Calculated properties

Calculations on A15 Nb3Sb with SCAN yield a density of states within about 0.4 eV of the Fermi level of 0.678 states/eV per atom.
With PBEsol, we obtain for Fe_{Co} in Co4 Ir1 Ti1 [#216] (1 in 16) a density of states within about 0.4 eV of the Fermi level of 1.205 states/eV per atom, a spin polarisation near the Fermi level of -47.98 %, a net spin moment of the cell of 24.21 μB and a largest spin moment on one atom of 2.297 μB.
With r²SCAN, we obtain for Ba3 Cr1 N3 [#63] a density of states within about 0.4 eV of the Fermi level of 0.487 states/eV per atom.
Calculations on Ru2 V1 Zn1 [#123] with r²SCAN yield a density of states within about 0.4 eV of the Fermi level of 0.648 states/eV per atom.
With HLE17, we obtain for Se10 Sn3 V2 [#164] (at 8 GPa) a density of states within about 0.4 eV of the Fermi level of 0.397 states/eV per atom, a spin polarisation near the Fermi level of 63.83 % and a largest spin moment on one atom of 2.055 μB.
With HSE12, we obtain for Mo1 V7 [#166] (remark: doubtful: it relaxed to a cell whose proportions differ from the given one's by over 8%) a density of states within about 0.4 eV of the Fermi level of 0.825 states/eV per atom.
With LDA, we obtain for YRh5SnP2 [P4/mmm] a density of states within about 0.4 eV of the Fermi level of 0.424 states/eV per atom.
Calculations on Ge4 Hf1 Ta4 Ti2 Zr1 [#38] (at 4 GPa) with rev-vdW-DF2 yield a density of states within about 0.4 eV of the Fermi level of 0.548 states/eV per atom.
Calculations on a neutral Sn vacancy (site 5 of 5) in Au6AgSn5 [Pm] (24-atom cell) with TPSS yield a density of states within about 0.4 eV of the Fermi level of 0.378 states/eV per atom.
Calculations on Fe_{Co} (site 1 of 3) in B3 Co7 [#186] (1 in 28) with BEEF-vdW yield a density of states within about 0.4 eV of the Fermi level of 0.976 states/eV per atom, a spin polarisation near the Fermi level of -56.56 %, a net spin moment of the cell of 30.22 μB and a largest spin moment on one atom of 2.022 μB.
With PBEsol, we obtain for Ba_{Ca} in Ca1 Ir2 Nb1 Ti1 [#119] (1 in 5) a density of states within about 0.4 eV of the Fermi level of 0.664 states/eV per atom.
With r²SCAN, we obtain for Cd2 Sr1 Te4 Y1 [#65] a density of states within about 0.4 eV of the Fermi level of 0.258 states/eV per atom and an energy relative to the P2/m order of -67.33 meV/atom.